Calculations on La2MgMnO8Sr2 (Pmm2) with r2SCAN+U yield an electron effective mass along the c axis of 23 m_0.
Calculations on the Cs3InP2(110) surface (P-1) (outermost layer Cs, subsurface Cs and 2 Cs, from the bulk band edges) with HSE06 yield a surface ionization potential of 2.0 eV.
Calculations on CuO2Pt (Pmna) (for T = 600 K) with r2SCAN yield a phonon frequency at 50% of cumulative κ_lat (grain size 100 nm) of 81 1/cm and a phonon frequency at 90% of cumulative κ_lat (grain size 100 nm) of 190 1/cm.
With r2SCAN, we obtain for CaGaIr2La (Imm2) a calcium electric field gradient (Vzz) of -3.35 ×10²¹ V/m², a ηQ(Ca) of 0.53, a magnitude of the Ca quadrupole coupling constant of 3.30 MHz, a highest-frequency Ca NQR line of 0.688 MHz, a lanthanum electric field gradient (Vzz) of -12.8 ×10²¹ V/m² and a ηQ(La) of 0.49.
With r2SCAN shifted to the HSE06 gap, we obtain for Sillén-type BaBiBrO2 (Cmcm) a refractive index at 589 nm for light polarized along a of 2.08, a refractive index at 589 nm for light polarized along b of 2.01 and a nc(589 nm) of 2.13.
With r2SCAN, we obtain for N2SbSc3 (P6_3/mmc) a density of states at the Fermi energy including spin-orbit interaction of 0.40 per eV per atom.
Calculations on B2Ba2Fe2MgO18P4 (P1) with r2SCAN+U yield an elastic constant C24 of -5.7 GPa, an elastic constant C25 of -11.1 GPa, an elastic constant C26 of 8.8 GPa, an elastic constant C34 of 4.1 GPa, an elastic constant C35 of -15.0 GPa and an elastic constant C36 of -1.8 GPa.
With r2SCAN, we obtain for the Chevrel-phase HgMo6S8(11-20) surface (outermost layer S, subsurface MoS) an average surface stress (fxx + fyy)/2 (positive in tension) of 0.4 N/m.
With rVV10, we obtain for a sheet of C3N2H4I (C2/m) (1 layer) a cleavage energy of 0.3 J/m².
With r2SCAN+D3(BJ), we obtain for ordered Ge0.5Sn0.5STe (P3m1) (lattice fixed to that of TiSnS2Te2) a ⟨dNN⟩ of 2.670 Å and an avg. NN distance at the Ge site (6 neighbors) of 2.755 Å.
Calculations on AsCNbTa (P-6m2) with r2SCAN yield a density of states at the Fermi energy including spin-orbit interaction of 0.31 per eV per atom.
Calculations on ordered FeGa0.25Al0.75 (Pmmm) with r2SCAN+DMFT at 600 K with a fixed double counting yield a magnetic-ion contribution to the states at the poorer edge of the DMFT gap (0 if there is no gap or a wide band sets it) of 0.00 %.
Calculations on Au2BaGeS2Se2 (C2) with r2SCAN+rVV10 yield a bulk modulus of 36 GPa.
With HSE06+D3, we obtain for LiAgGa2Po4 (I-4) (remark: without spin-orbit coupling) a calculated band gap of 0.8 eV.
With r2SCAN with HSE06 band edges, we obtain for K on Ba's site in Ba2CaTeO6 (Fm-3m) (remark: further charges may be stable) a number of singly occupied orbitals in the 0 charge state of 1 and a number of singly occupied orbitals in the -1 charge state of 0.00.
With r2SCAN+rVV10, we obtain for a film of PbSe(111) [Fm-3m] on CaMg2As2(0001) [P-3m1] a work of separation of 0.77 J/m², a minimum atom–atom distance between film and substrate of 2.67 Å and an interfacial dipole of 0.04 eV.
Calculations on Er2HfS5 (Pnma) with r2SCAN shifted to the HSE06 gap (remark: 4f levels left out) yield a calculated E_onset − Eg of 0.49 eV, a direct absorption edge (α = 10 μm⁻¹) of 3.28 eV, a coefficient of direct absorption for 589 nm light of 0.075 per μm and a maximum theoretical PV efficiency for a 0.5-micrometer-thick absorber (direct absorption only) of 10.7 %.
Calculations on F6LiMgV (P4_2nm) with r2SCAN + SOC yield an orbital moment per V atom (M ∥ c) of -0.039 Bohr magnetons and an orbital moment of V for a-axis magnetisation of -0.032 Bohr magnetons.
With HSE06, we obtain for O3SbSc (R3m) a calculated band gap of 4.7 eV.
With r2SCAN, we obtain for La2Cu4AgGa3 (P-4m2) an absorptive part of the interband relative permittivity at 0.5 eV of 104, an absorptive part of the interband relative permittivity at 0.75 eV of 52, an absorptive part of the interband relative permittivity at 1 eV of 35, an absorptive part of the interband relative permittivity at 1.25 eV of 26, an absorptive part of the interband relative permittivity at 1.5 eV of 19 and an absorptive part of the interband relative permittivity at 2 eV of 13.
Calculations on the BiO3Sb(010) surface (Pnnm) (outermost layer Bi, subsurface O, from the bulk band edges) with HSE06 yield an E_vac − E_CBM of 1.6 eV.
Calculations on IrRu5W2 (Amm2) with r2SCAN yield a density of states at the Fermi energy including spin-orbit interaction of 0.74 per eV per atom and a cohesion energy calculated with SO coupling of 6.65 eV per atom.
With r2SCAN+U+rVV10, we obtain for Cl8MnTl2U (P2/m) a heat of formation of -1.6 eV per atom.
Calculations on PtSe6V2 (C2/m) with r2SCAN+rVV10 yield a heat of formation of -0.7 eV per atom.
With r2SCAN, we obtain for Ge2IrPd3 (Ibam) a 5d-projected local density of states at the Fermi level per eV per iridium atom of 0.46, a 4d-projected local density of states at the Fermi level per eV per palladium atom of 0.27, a 4s-projected local density of states at the Fermi level per eV per germanium atom of 0.090 and a 4p-projected local density of states at the Fermi level per eV per germanium atom of 0.25.
With r2SCAN+U, we obtain for BaMo(PO4)2 (C2/m) a 5p-projected electron count per Ba site in the occupied bands of 6.0, a Ba 5p-band center vs. VBM (occupied states) of -11.31 eV, a 4d-projected electron count per Mo site in the occupied bands of 3.7, a Mo 4d-band center vs. VBM (occupied states) of -3.89 eV, a 3p-projected electron count per P site in the occupied bands of 1.0 and a P 3p-band center vs. VBM (occupied states) of -6.10 eV.
Calculations on FH2KNa2 (Amm2) with r2SCAN+D4 yield a heat of formation of -1.1 eV per atom.
Calculations on the GeHfMo(100) surface (Pnma) (10.4 Å thin film) with rev-vdW-DF2 yield a near-Fermi-level density of states (DOS, window half-width ≈ 0.2 eV) of 0.600 states/eV per atom.
With r2SCAN+rVV10, we obtain for Fm-3m Cu(111) on Im-3m Cs(111) a work of separation of 1.06 J/m², a minimum atom–atom distance between film and substrate of 3.20 Å and a contact potential difference Φ(Cu) − Φ(Cs) of 2.95 eV.
Calculations on Rb2TlCo2F7 (Imm2) with r2SCAN+U yield a formation energy relative to the convex hull of 18 meV per atom, a density of 5.53 g/cc and a formation energy per atom including spin-orbit coupling of -2.514 eV per atom.
Calculations on CoFePd6 (P4/mmm) (at 2.5 gigapascals) with LDA yield a net magnetic moment μ of 0.9 μB/atom.
Calculations on Ca2CuO3 (Immm) with r2SCAN+U yield a heat of formation of -2.5 eV per atom.